GGA-PBEsol predicts that rhombohedral MnTiH₆ in R3̄m (remark: another spin order may be lower) has a net moment per formula unit of 1.05 μB.
r2SCAN+rVV10 gives SrB2O3(OH)2 in P21/c a net moment per formula unit of 0.00 μB.
r2SCAN+rVV10 predicts that tetragonal SiAs₂S₅ in P4̄2₁m has a net moment per formula unit of 0.00 μB.
r2SCAN+rVV10 predicts that monoclinic RbCuPuTeSe₂ in P2₁/m has a net moment per formula unit of 4.31 μB.
HSE predicts that monoclinic Ac₂Te₃O₁₂ in P2₁/c has a net moment per formula unit of 0.00 μB.
r²SCAN predicts that Co3Al2VO8 in R-3m (remark: another spin order may be lower) has a net moment per formula unit of 5.47 μB.
r²SCAN gives monoclinic Li₂BaPbO₄ in C2/m a net moment per formula unit of 0.00 μB.
r2SCAN+rVV10 gives orthorhombic IO₂F in P2₁2₁2₁ a net moment per formula unit of 0.00 μB.